DFT results

According to r2SCAN+rVV10, C12H14BiBr5N2 (P21/c) has a minimum hydrogen–carbon bond distance d_min of 1.08 Å, a minimum nitrogen–carbon bond distance d_min of 1.34 Å, a distance between nearest carbon atoms of 1.37 Å, a minimum hydrogen–bromine bond distance d_min of 2.59 Å and a minimum bismuth–bromine bond distance d_min of 2.83 Å. At the r²SCAN level, tetragonal SrPdIn₅ (P4/mmm) shows a minimum palladium–indium bond distance d_min of 2.82 Å, a distance between nearest indium atoms of 3.00 Å and a minimum strontium–indium bond distance d_min of 3.34 Å. According to r²SCAN, tetragonal Zn₃As₂ (zinc arsenide) (P4₂/nmc) has a minimum zinc–arsenic bond distance d_min of 2.41 Å. At the r2SCAN+rVV10 level, monoclinic Ag₃Sb₄Te₈ (C2/m) shows a minimum silver–tellurium bond distance d_min of 2.94 Å and a minimum antimony–tellurium bond distance d_min of 3.00 Å. At the r2SCAN+rVV10 level, triclinic ordered KSbSe₀.₅S₁.₅ (P1) shows a minimum antimony–sulfur bond distance d_min of 2.43 Å, a minimum antimony–selenium bond distance d_min of 2.58 Å and a minimum potassium–sulfur bond distance d_min of 3.14 Å. According to r²SCAN, Ag3HgF7 (Cm) has a minimum mercury–fluorine bond distance d_min of 2.09 Å and a minimum silver–fluorine bond distance d_min of 2.10 Å. At the r²SCAN level, rock-salt magnesium selenide shows a minimum magnesium–selenium bond distance d_min of 2.74 Å. According to r²SCAN, monoclinic LiB₂PO₆ (C2/c) has a minimum boron–oxygen bond distance d_min of 1.44 Å, a minimum phosphorus–oxygen bond distance d_min of 1.53 Å and a minimum lithium–oxygen bond distance d_min of 1.93 Å. According to r²SCAN, monoclinic ScHf₆N (C2/c) has a minimum hafnium–nitrogen bond distance d_min of 2.23 Å and a minimum scandium–hafnium bond distance d_min of 3.14 Å. According to r²SCAN, cubic ScZrIrPt (F4̄3m) has a minimum scandium–iridium bond distance d_min of 2.85 Å, a minimum scandium–platinum bond distance d_min of 2.85 Å and a minimum zirconium–iridium bond distance d_min of 2.85 Å. At the r²SCAN level, SrCaMg6 (Amm2) shows a distance between nearest magnesium atoms of 3.11 Å, a minimum calcium–magnesium bond distance d_min of 3.44 Å and a minimum strontium–magnesium bond distance d_min of 3.45 Å. At the r²SCAN level, tetragonal Co₃Zn (P4/mmm) shows a distance between nearest cobalt atoms of 2.46 Å and a distance between nearest zinc atoms of 2.55 Å. According to r²SCAN, Cs3KZn2Sn2 (Pm) has a minimum zinc–tin bond distance d_min of 2.57 Å, a minimum cesium–zinc bond distance d_min of 3.86 Å, a minimum potassium–zinc bond distance d_min of 3.86 Å and a minimum cesium–tin bond distance d_min of 3.87 Å. According to r²SCAN, tetragonal ordered Nb₂Ga₀.₅Al₀.₅ (P4/mcc) has a distance between nearest aluminum atoms of 2.60 Å, a distance between nearest gallium atoms of 2.60 Å and a minimum niobium–gallium bond distance d_min of 2.70 Å. According to r2SCAN+rVV10, monoclinic C₉H₁₂N₂O (P2₁) has a minimum hydrogen–nitrogen bond distance d_min of 1.01 Å, a minimum carbon–hydrogen bond distance d_min of 1.08 Å, a minimum carbon–oxygen bond distance d_min of 1.25 Å, a minimum carbon–nitrogen bond distance d_min of 1.34 Å and a distance between nearest carbon atoms of 1.38 Å. At the r2SCAN+rVV10 level, K2SrMgBi2 (Pmc21) shows a minimum magnesium–bismuth bond distance d_min of 2.99 Å, a minimum strontium–bismuth bond distance d_min of 3.39 Å and a minimum potassium–bismuth bond distance d_min of 3.43 Å.